MoW2O7 (P1) / r²SCAN+U+rVV10 / magnetic moment 0.00 μB per atom
C8H4BrN2OTl (P21/c) / r2SCAN meta-GGA / r²SCAN energy gap without spin-orbit interaction 2.25 eV
NbTaCTe2 (P3m1) / r²SCAN+rVV10 / unscreened Drude plasma frequency ħω_p 2.39 eV / unscreened plasma energy (minimum over polarisation directions) 0.98 eV / lowest plasmon energy 19.99 eV / solar absorptance at zero transmittance 51 % / light transmittance τ_v of a 10 nm layer 32 % / spectral width of the hyperbolic regime 0.00 eV
Al2Ga3Mg2 (P-1) / r2SCAN meta-GGA (remark: metallic, and in good metals electrons carry most of the heat) / Pugh's ratio B/G 4.60 / longitudinal wave velocity 4.36 km s⁻¹ / transverse sound velocity 1.79 km s⁻¹ / mean acoustic wave velocity 2.03 km s⁻¹ / T_Debye 230 K / minimum lattice thermal conductivity 0.64 W/(m K)
GaZnON (P1) / HSE06 hybrid DFT / computed bandgap 0.48 eV
Al4Lu2Sr6O15 (C2) / r2SCAN meta-GGA / 2p-projected electron count per O site in the occupied bands 5.2 / VBM-referenced center of mass of the occupied O 2p partial DOS -1.60 eV
SnZrBa2O6 (Fm-3m) / r2SCAN meta-GGA / 5p-projected electron count per Sn site in the occupied bands 0.9 / VBM-referenced center of mass of the occupied Sn 5p partial DOS -3.62 eV / 2p-projected electron count per O site in the occupied bands 5.1 / VBM-referenced center of mass of the occupied O 2p partial DOS -1.67 eV
A15 SnV3 (Pm-3n) / BLYP / μ_spin(V) 0.00 μ_B
a-In12Sb40Te27Se21 (at.%) / r²SCAN with HSE06's shift (remark: a learned potential made the glass; this method failed a lab check: Tauc gap, between like materials) / computed optical band gap E_g from the Tauc plot 0.587 eV
Zr3In/β-Ga2O3(100) Schottky junction / r2SCAN meta-GGA / energy per unit interface area -5.09 J/m²
LiNa2SbSe4 (I-4) / DFT (PBEsol) (remark: doubtful: it relaxed to a cell whose proportions differ from the given one's by over 8%) / lowest optical phonon frequency at Γ (imaginary shown as negative) 31.59 cm^-1 / average high-frequency dielectric constant 6.073 / static refractive index n(0) averaged over directions 2.464
C6H13Cl2NO (P-1) / r²SCAN+rVV10 / distance to the convex hull 175 meV per atom / E_coh 4.08 eV atom⁻¹ / density ρ 1.47 g/cm^3
K3SbO3 (P213) / r2SCAN meta-GGA / average Bader charge of K 0.83 e / average Bader charge of Sb 1.62 e / average Bader charge of O -1.37 e
Ir2Co (P-3m1) / r2SCAN meta-GGA / density ρ 18.48 g/cm^3 / energy above the lowest-energy combination of other phases 38 meV per atom / E_coh 6.29 eV atom⁻¹ / density of states at the Fermi level 1.07 per eV per atom
CaMgGeO4 (Pnma) / r2SCAN meta-GGA / optical permittivity ε_opt 2.97 / ionic contribution to the dielectric constant 4.50 / optical index n 1.72 / n_max − n_min 0.040 / reflectance in the transparent region below the gap 0.071 / α_e 8.48 Å³ per formula unit
Ga4NiY (Cmcm) / r2SCAN meta-GGA / mean atomic volume 16.8 Å³ per atom
Ti2O3(01-12) contact to AlN(11-20) / r²SCAN+rVV10 with HSE06 band edges (remark: this method failed a lab check: a barrier's change between two metals on one substrate) / electron barrier height 2.13 eV / hole barrier height 3.52 eV
RbCl(100)/tetragonal HfO2(001) / r²SCAN+rVV10 / ideal work of separation (W_sep) 0.39 J/m² / shortest film–substrate distance 2.62 Å / interfacial dipole shift -1.72 eV
Ru6WV5 (P2/m) / r2SCAN meta-GGA / plasma frequency 3.10 eV / Fermi-surface rms average of v_F 2.69 ×10⁵ m/s / electrical resistivity times electron MFP 16.0 ×10⁻¹⁶ Ω m² / ħω_p,min 2.66 eV / largest principal plasma frequency 3.46 eV / figure of merit ρλ along the optimal transport axis 12.3 ×10⁻¹⁶ Ω m²
PbAg3Na4F12 (Im-3) / r2SCAN meta-GGA / distance to the convex hull 26 meV per atom / E_coh 3.48 eV atom⁻¹ / density ρ 5.18 g/cm^3 / formation energy with SOC -2.143 eV atom⁻¹
Bi2SrBa2 (Ibam) / r²SCAN+rVV10 shifted to the HSE06 gap / computed E_onset − E_g 0.44 eV / direct optical absorption onset E_onset at 10 μm⁻¹ 1.94 eV / direct absorption coefficient at 589 nm 17 per μm / limiting efficiency of a 0.5-micrometre-thick solar cell based on the direct absorption spectrum 18.2 %
Cmcm KCuO2(010) on Fm-3m GeTe(100) / r²SCAN+rVV10 with HSE06 band edges / valence band offset of KCuO2 with respect to GeTe -0.937 eV / conduction band offset of KCuO2 with respect to GeTe 1.72 eV
ScKSeS (R3m) / r2SCAN meta-GGA / high-frequency edge of the phonon DOS 342 cm^-1 / maximum ω_LO(Γ) 342 cm^-1 / centroid of the phonon DOS 171 cm^-1 / equivalent Debye temperature for the first phonon frequency moment 327 K / widest phononic band gap 0 cm^-1 / energy of zero-point lattice vibrations 31.7 meV per atom
MgBe2N2 (P-3m1), (10-12) surface, ending in half a plane of Mg over Be, from the bulk band edges / HSE06 hybrid DFT / surface electron affinity -1.43 eV